Calculated properties

We ran r²SCAN+rVV10 on Lu2MgRh (Fm-3m, No. 225) and found that its solar absorptivity of a planar surface is 46 %, its negative of the ratio of the real to the imaginary part of the permittivity at 633 nm is 0.00, its reflectance at 633 nm is 30 %, its visible light transmittance of a film 10 nm thick is 46 %, its polarization contrast in reflectance at 633 nm is 0 points and its ⟨ε_2^inter⟩ (λ = 800–2500 nm) is 26.2.

When Pt2Bi3 (P63/mmc, No. 194) is calculated with r²SCAN+rVV10, the solar absorptivity of a planar surface is 32 % and the volume-normalized absorption cross-section of a small spherical particle in water, averaged over λ = 400–700 nm is 17.9 μm² per μm³.

We ran r2SCAN on BaHg3Pb3 (R3m, No. 160) and found that its solar absorptivity of a planar surface is 33 %, its negative of the ratio of the real to the imaginary part of the permittivity at 633 nm is 0.49, its reflectance at 633 nm is 69 %, its visible light transmittance of a film 10 nm thick is 18 % and its polarization contrast in reflectance at 633 nm is 3 points.

We ran r2SCAN on CaSn (P4/mmm, No. 123) and found that its solar absorptivity of a planar surface is 37 %, its negative of the ratio of the real to the imaginary part of the permittivity at 250 nm is 0.39, its reflectance at 250 nm is 47 % and its visible light transmittance of a film 10 nm thick is 51 %.

We ran r²SCAN+rVV10 on TaSiAs (P4/nmm, No. 129) and found that its solar absorptivity of a planar surface is 52 %, its negative of the ratio of the real to the imaginary part of the permittivity at 633 nm is 0.00, its reflectance at 633 nm is 47 %, its visible light transmittance of a film 10 nm thick is 22 %, its polarization contrast in reflectance at 633 nm is 2 points and its principal plasma energy ratio ħω_p,mid/ħω_p,max is 0.86.